Calculated properties

Crystal, Space group, Functional, Result
HfNiPt, #129, r²SCAN, elastic constant (C11) 244 GPa; elastic constant (C12) 190 GPa; elastic constant (C13) 156 GPa; elastic constant (C33) 295 GPa; elastic constant (C44) 75.5 GPa; elastic constant (C66) 97.6 GPa
La2SSeH2, #164, PBEsol, highest zone-centre vibration of the computed cell 1094 cm⁻¹
Ce2IrGe, P21/m, rMS-RPBEl, net moment 0.26 μB per atom
CsLi2Cl3, #71, GW (G0W0 from r²SCAN), calculated band gap 8.22 eV